First-principles data

According to DFT (PBEsol), triclinic Pd3Co3Fe2 (space group No. 2) has a volume of the unit cell of 99.31 Å³, a number of atoms in the cell of 8 and a volume per atom of 12.41 Å³. At the MACE-MPA-0 (machine-learned potential) level, orthorhombic GeSiO4 (space group No. 20) shows a volume of the unit cell of 376.2 Å³ and a number of atoms in the cell of 24. At the r2SCAN+rVV10 level, cubic Cd3HgS4 (space group No. 215) shows a volume of the unit cell (8 atoms) of 201.2 Å³ and a volume per atom of 25.15 Å³. At the r2SCAN meta-GGA level, trigonal GaCu2ScO4 (space group No. 164) shows a volume of the unit cell of 94.46 Å³ and a number of atoms in the cell of 8. According to PET-MAD-S 1.6 (machine-learned potential), tetragonal GaAgSrGe2 (space group No. 119) has a volume of the unit cell of 216.0 Å³ and a number of formula units Z of 2. According to PET-OMat-S (machine-learned potential), CsRbZn2As2 (space group P-3m1) has a volume of the unit cell of 184.9 Å³, a number of atoms in the cell of 6 and a volume per atom of 30.81 Å³. According to MACE-MPA-0 (machine-learned potential), Si2GeO6 (space group C2) has a volume of the unit cell of 244.9 Å³ and a number of formula units Z of 2. According to HSE03, rhombohedral CuAg3Se2 (space group No. 155) has a volume of the unit cell (hexagonal axes) of 388.2 Å³, a number of atoms in the cell of 18 and a volume per atom of 21.57 Å³. At the RPBE level, tetragonal RhAl2 (space group No. 123) shows a volume of the unit cell (3 atoms) of 52.22 Å³. At the r2SCAN meta-GGA level, monoclinic AuGeAs (space group No. 5) shows a volume of the unit cell (Z = 4) of 262.0 Å³. According to B1WC, rhombohedral SnMnNa2I6 (space group No. 146) has a volume of the unit cell (hexagonal axes, Z = 3) of 1084 Å³. According to r2SCAN meta-GGA, cubic KNbF6 (potassium hexafluoroniobate(V)) (space group No. 225) has a volume of the unit cell (Z = 4) of 753.6 Å³ and a volume per atom of 23.55 Å³. According to SevenNet-0 (machine-learned potential), hexagonal BiAuCa (space group No. 194) has a volume of the unit cell of 168.8 Å³ and a number of formula units Z of 2. According to DFT (PBE), tetragonal AlNi6Se2 (space group No. 119) has a volume of the unit cell of 251.6 Å³ and a number of atoms in the cell of 18. At the DFT (PBE) level, cubic Sn3SrTe4 (space group No. 221) shows a volume of the unit cell (8 atoms) of 274.5 Å³. At the HSE06 hybrid DFT level, trigonal Au3RbSe2 (space group No. 164) shows a volume of the unit cell (Z = 1) of 192.7 Å³.